First-principles data

[r²SCAN] Mn4Al3GaGe4 (space group I4mm): lowest zone-centre optic mode frequency (negative when imaginary) = 102.3 cm⁻¹